Task: estimate the DFT-LDA result for triclinic CaMgP₂Se₅Te (P1) (remark: doubtful: it includes the strain energy of another functional's geometry).
Answer: energy of mixing from CaMgP2Se6 and CaMgP2Te6 in the R3 structure 6.928 meV/atom